Calculated properties

Task: estimate the strained cells' levels (r²SCAN, without spin-orbit coupling) result for Pb4SnTeS4 (R3m).
Answer: hole deformation potential 4.1 eV

Task: estimate the DFT (r2SCAN) result for Y3MgFe (C2/m).
Answer: Vzz at the Mg nucleus 1.06 ×10²¹ V/m², η of the EFG at Mg 0.28, magnitude of CQ(Mg) 5.09 MHz, highest-frequency Mg NQR line 1.50 MHz, Vzz at the Fe nucleus -3.27 ×10²¹ V/m² and η of the EFG at Fe 0.06

Task: estimate the DFT (r2SCAN) result for GaCr5S8 (Cm).
Answer: slope of Eg versus pressure -20.7 meV/GPa, calculated slope of Eg versus the natural logarithm of volume 1.05 eV, calculated rate of change of the minimum vertical gap with the natural logarithm of volume 1.54 eV, logarithmic derivative of the magnetic moment with respect to volume 0.29 and modulus of hydrostatic compression 50.4 GPa

Q: What does r²SCAN+rVV10 give for pyrite-type Ir3Te8 (R-3)?
A: The ρλ figure of merit along the worst transport axis is 69.2 ×10⁻¹⁶ Ω m².